Calculated properties

| formula | space group | method | DOS effective mass md* of the conduction band [m_e] | effective density of states at the conduction band edge at 300 K [cm^-3] | splitting between the lowest and second-lowest conduction bands [eV] | hole eff. mass [m_e] | mh* (DOS) [m_e] | effective density of states in the valence band at 300 K [cm^-3] |
|---|---|---|---|---|---|---|---|---|
| LiBaAlP2 | C2/m | r²SCAN | 0.78 | 1.7e+19 | 0.89 | 0.67 | 1.6 | 5.2e+19 |